Calculated properties

With HSE06+SOC, we obtain for Al0.625Ga0.375P0.375Sb0.625/InP on InP(110) a conduction band lineup (InP measured from Al$_{0.625}$Ga$_{0.375}$P$_{0.375}$Sb$_{0.625}$) of -0.589 eV, a valence band lineup (Al$_{0.625}$Ga$_{0.375}$P$_{0.375}$Sb$_{0.625}$ measured from InP) of 0.585 eV, a calculated bandgap of Al$_{0.625}$Ga$_{0.375}$P$_{0.375}$Sb$_{0.625}$ of 1.39 eV and a calculated bandgap of InP of 1.38 eV.